Simulation summary

| Compound | Space group | System | Functional | Remark | Result |
|---|---|---|---|---|---|
| Ba2V2Se2OF2 | I4/mmm | -0.75% uniaxial deformation along [100] | SevenNet-0 (machine-learned potential) | not the ground state | softest optical mode frequency at q = 0 (negative if unstable) -201.5 cm-1 |
| MoPt2-type VPt2 | Immm | - | r2SCAN | - | elastic constant C11 469 GPa; elastic constant C12 151 GPa; elastic constant C13 98.9 GPa; elastic constant C22 352 GPa; elastic constant C23 225 GPa; elastic constant C33 391 GPa |
| RbNbN2 | Pbca | neutral vacant N site, μ_N at the N-rich limit | r2SCAN | - | E_form 3.65 eV |
| TaNb2W5 | Fmmm | - | r2SCAN | - | unit-cell edge length a 6.418 Å; b 6.423 Å; c-axis lattice parameter 12.87 Å; crystallographic density Dx 16.10 g/cm³; mean nearest-neighbour (NN) spacing 2.777 Å |
| BaPtSb2 | Cmcm | - | r2SCAN+rVV10 | - | elastic constant C11 100 GPa; elastic constant C12 45.3 GPa; elastic constant C13 49.6 GPa; elastic constant C22 120 GPa; elastic constant C23 53.4 GPa; elastic constant C33 117 GPa |
| WRuIr2 | Cmcm | - | r2SCAN | - | density of states at the Fermi level 0.39 per eV per atom |
| CuSe | P63mc | - | r2SCAN+rVV10 | - | shear modulus 15 GPa; tensile modulus 41 GPa |
| SrCu6O4 | Pban | temperature: 300 | Boltzmann equation in PET-MAD, on a structure that the potential relaxed and DFT didn't | - | Tr(κL)/3 at 300 K (BTE, ML interatomic potential) 1.75 W m-1 K-1; largest principal value of the lattice thermal conductivity tensor at 300 K (machine learning interatomic potential, phonon BTE) 2.22 W m-1 K-1; lowest directional lattice thermal conductivity at 300 K from the Boltzmann transport equation with a machine-learning interatomic potential 1.31 W m-1 K-1; highest-to-lowest directional ratio of lattice thermal conductivity κl at 300 K obtained by solving the BTE with a machine learning potential (MLP) 1.69; average isotopically pure lattice thermal conductivity at 300 K (BTE, machine-learning potential) 1.76 W m-1 K-1; MLIP-BTE average phonon linewidth normalized by frequency at 300 K 2.93 % |
| ordered Sr0.5Ca0.5RuSi0.25Ge0.75 | I4mm | (001) plane strained biaxially by +2.4% | MACE-MPA-0 (machine-learned potential) | - | softest optical mode frequency at q = 0 (negative if unstable) 83.63 cm-1 |
| alpha-MgCl2 | - | calculated at 300 K | r2SCAN+rVV10 | - | phonon thermal conductivity in the a direction inside one 100 nm grain 8.1 W m-1 K-1; κL ∥ b (within one 100 nm grain) 8.1 W m-1 K-1; single-grain lattice thermal conductivity κl (c axis, 100 nm grain) 0.89 W m-1 K-1 |
| Cs2(SH)I | P21/m | - | r2SCAN+rVV10 | - | principal EFG component Vzz at the H site 2.21 ×10²¹ V/m²; electric field gradient asymmetry η at the hydrogen nucleus 0.02; H quadrupolar coupling magnitude 0.153 MHz; highest H NQR frequency 0.115 MHz; principal EFG component Vzz at the S site 18.6 ×10²¹ V/m²; electric field gradient asymmetry η at the sulfur nucleus 0.01 |
| Pb4SnSe2Te3 | Imm2 | - | PBEsol | - | enthalpy of formation -0.40 eV atom⁻¹ |
| ScAl6BP8 | P3m1 | - | SevenNet-l3i5 (machine-learned potential) | - | enthalpy of formation -0.52 eV atom⁻¹ |
| Ti3Ta2Re4Pd | P4/mmm | - | r2SCAN | - | shear modulus 108 GPa; tensile modulus 281 GPa |
| CrPaOsO6 | P-31c | recoil-free γ-ray resonance absorption by osmium-189 | r2SCAN | - | Os Mössbauer isomer shift with respect to the ¹⁸⁹Ir source 1.13 mm/s |
| La3Ni4In4 | Immm | - | r2SCAN | - | volume-normalized absorption cross section of a small nanosphere in water (400–700 nm) 15 μm²/μm³; volume-normalized absorption cross section of a small nanosphere in water (700–1350 nm) 5.3 μm²/μm³ |
| LuAu2 | I4/mmm | - | PET-OMATPES (a learned potential that was trained on r2SCAN), at its own relaxed structure and not DFT's | - | volume per atom 19.7 Å³ per atom |
| Ga4Al2O9 | P-3c1 | - | r2SCAN | - | wavenumber of the most intense infrared band 523 cm-1; highest infrared intensity among the vibrational modes 4214 km/mol; total integrated IR intensity 11399 km/mol; maximum polar LO phonon wavenumber 780 cm-1 |
| Cu2HfS3 | P21/m | - | r2SCAN | - | electron band mass 1.10 m₀ |
| Ca3NpN4 | I4/mmm | - | r2SCAN | - | enthalpy of formation -1.42 eV atom⁻¹ |
| SrNH | Pnma | - | r2SCAN | without LO-TO splitting | highest phonon wavenumber at q = 0 (without LO–TO splitting) 3323 cm-1 |
| MgAlCrO4 spinel | Imma | calculated at 600 K | r2SCAN+U | - | median phonon mean free path for heat conduction 48 nm; κ-weighted median phonon speed 5.0 km/s; median phonon lifetime (heat-carrying modes) 9.0 ps |
| Fr2UO2S2 | C2/m | - | r2SCAN+rVV10 | - | calculated energy band gap 1.65 eV |
| BaSrSb | P4/nmm | - | r2SCAN+rVV10 | metallic, and in good metals electrons carry most of the heat | bulk-to-shear modulus ratio 1.49; longitudinal acoustic velocity 3.37 km/s; transverse speed of sound 2.01 km/s; mean sound velocity vm 2.22 km/s; TD 193 K; κL,min 0.35 W m-1 K-1 |
| NaBaBi | P-62m | - | r2SCAN+rVV10 | - | elastic constant C11 45.4 GPa; elastic constant C12 13.4 GPa; elastic constant C13 17.3 GPa; elastic constant C33 57.1 GPa; elastic constant C44 23.8 GPa |
| tetragonal YC2 | I4/mmm | Br at the C position, substituted fraction x = 1/16 | r2SCAN | - | unit-cell edge length a 3.764 Å; c-axis lattice parameter 6.273 Å; mean dopant–nearest-neighbour distance 2.011 Å; per-atom volume change ΔV/V0 6.234 % |
| SrAg2SnSe4 | I222 | electron carriers | HSE06 + spin-orbit coupling | - | maximum power factor divided by relaxation time at 300 K 6.7 ×10¹⁰ W/(m K² s); maximum power factor divided by relaxation time at 600 K 18 ×10¹⁰ W/(m K² s); maximum power factor divided by relaxation time at 900 K 21 ×10¹⁰ W/(m K² s) |
| Ba2Au6GaAl | C2/m | - | r2SCAN | - | ε2^inter(0.5 eV) 62; ε2^inter(0.75 eV) 52; ε2^inter(1 eV) 35; ε2^inter(1.25 eV) 25; ε2^inter(1.5 eV) 18; ε2^inter(2 eV) 14 |
| InRuO4 | P21/c | calculated at 300 K | r2SCAN | - | percentage ratio of third-order to harmonic forces under classical thermal sampling 15; 4ph percentage of the scattering rate of heat-carrying modes 5; tunnelling contribution as a percentage of thermal conductivity 2 |
| Sc6FeZn5 | Immm | - | r2SCAN | - | magnetization 0.009 T; DOS spin polarization at EF -6 % |
| Sc2Pt4AlSi3 | P-4m2 | - | r2SCAN | - | ε2^inter(3 eV) 12; ε2^inter(5 eV) 7.7 |
| BaCuRuO5 | P-1 | - | r2SCAN | has imaginary modes | most negative phonon frequency -40 cm-1 |